## Mg₄CdS₅ in I4̄m2
r2SCAN results
lowest optical phonon at the zone centre (negative if imaginary): 56.31 cm⁻¹
mean lattice thermal conductivity at 300 K: 12.09 W/(m K)
lattice thermal conductivity across the c axis at 300 K: 15.16 W/(m K)
mean lattice thermal conductivity at 300 K with a single isotope of each element: 12.59 W/(m K)